Calculated properties

formula, space group, method, remark, highest Γ-point phonon frequency [1/cm]
hexagonal GaInBP3, "P6_3mc, no. 186", r²SCAN, without LO-TO splitting, 701
tetragonal Sn2ZnCdCu4S8, "P-42m, no. 111", r²SCAN, without LO-TO splitting, 356